With SevenNet-0 (machine-learned potential), we obtain for ordered Zn0.75Cd0.25GeN2 [P1] a polycrystalline shear wave velocity of 3.524 km s⁻¹ and an elastic Debye temperature θD of 508.5 K.
Calculations on ordered Hg0.75Cd0.25Se0.375S0.125Te0.5 [Pm] with PET-OMat-S (machine-learned potential) yield a polycrystalline shear wave velocity of 1.403 km s⁻¹ and an elastic Debye temperature θD of 146.0 K.
Calculations on ordered Ba0.5Sr0.5IBr [Pmn21] with PET-OMat-S (machine-learned potential) yield a polycrystalline shear wave velocity of 1.437 km s⁻¹ and an elastic Debye temperature θD of 144.2 K.
With r2SCAN, we obtain for Zr2ZnAl [Pmmm] a polycrystalline shear wave velocity of 2.656 km s⁻¹ and an elastic Debye temperature θD of 333.3 K.
Calculations on Ge4MnNi3Y2 [C222] with PET-OMat-S (machine-learned potential) yield a polycrystalline shear wave velocity of 2.715 km s⁻¹ and an elastic Debye temperature θD of 355.6 K.
Calculations on AsSSc4SeTe [Imma] (ordered Imma structure with 100% unlike-atom pairs) with MACE-MPA-0 (machine-learned potential) yield a polycrystalline shear wave velocity of 3.208 km s⁻¹ and an elastic Debye temperature θD of 384.1 K.
Calculations on FePd4V [Cmmm] with r2SCAN (remark: doubtful) yield a polycrystalline shear wave velocity of 2.678 km s⁻¹ and an elastic Debye temperature θD of 367.4 K.
With r2SCAN, we obtain for RuGe [P6/mmm] (on the lattice of FeGe) a polycrystalline shear wave velocity of 2.752 km s⁻¹ and an elastic Debye temperature θD of 377.4 K.
Calculations on In3GaN2SbP [Cm] with PBEsol yield a polycrystalline shear wave velocity of 2.236 km s⁻¹ and an elastic Debye temperature θD of 272.7 K.
With r2SCAN, we obtain for Mn2Fe2PtNi3 [I4mm] (remark: doubtful: it relaxed to a cell whose proportions differ from the given one's by over 8%) a polycrystalline shear wave velocity of 2.691 km s⁻¹ and an elastic Debye temperature θD of 386.7 K.
Calculations on CdClO2Sb [P21/m] with PBEsol yield a polycrystalline shear wave velocity of 1.850 km s⁻¹ and an elastic Debye temperature θD of 237.3 K.
Calculations on As2Ga2InN [Cm] with PBEsol yield a polycrystalline shear wave velocity of 2.652 km s⁻¹ and an elastic Debye temperature θD of 325.8 K.
With PET-OMat-S (machine-learned potential), we obtain for ordered Cd0.75Hg0.25Se0.75S0.25 [Amm2] a polycrystalline shear wave velocity of 1.614 km s⁻¹ and an elastic Debye temperature θD of 175.5 K.
Calculations on Ga2Se3TeZn [P1] with PBEsol yield a polycrystalline shear wave velocity of 2.126 km s⁻¹ and an elastic Debye temperature θD of 240.0 K.
Calculations on Ti2W2Co2CuAg [Pm] (1 + 1 superlattice) with r2SCAN yield a polycrystalline shear wave velocity of 2.338 km s⁻¹ and an elastic Debye temperature θD of 324.1 K.
Calculations on ordered Zn0.2Cd0.2Hg0.6S0.2Te0.8 [Cm] with Stillinger-Weber (force field) yield a polycrystalline shear wave velocity of 1.571 km s⁻¹ and an elastic Debye temperature θD of 167.6 K.